Calculated properties

1. monoclinic Ag2HgSiTeSe3 (Cm): r²SCAN+rVV10 shifted to the HSE06 gap real part of the refractive index for E ∥ b at 589 nm 3.08, principal index of refraction at λ = 589 nm with vibration direction 49° from c 3.23, refractive index n at 15° from [100] (λ = 589 nm) 3.49
2. triclinic TeSe3O (P1): r²SCAN+rVV10 B_0 15 GPa
3. monoclinic Sc2MnFeSi2C (Cm): DFT-r2SCAN worst-axis resistivity scaling figure of merit ρ_0 × λ 66.0 ×10⁻¹⁶ Ω m²
4. orthorhombic InAuSb2 (indium gold antimonide) (Pmm2), lattice fixed to that of InGaSb2: DFT-PBEsol (remark: doubtful: the cells may differ in a second way, such as a distortion that only some of them made, so their differences needn't come from the stated change) wavenumber of the lowest-lying optical phonon at the Brillouin zone centre (negative if imaginary) 35.16 1/cm